Simulation summary

With r²SCAN+rVV10, we obtain for Sr2CuZn2 (Cmcm) a net magnetic moment of 0.00 μB per formula unit.
Calculations on AgCo (R-3m) with PBE (remark: another spin order may be lower) yield a net magnetic moment of 1.71 μB per formula unit.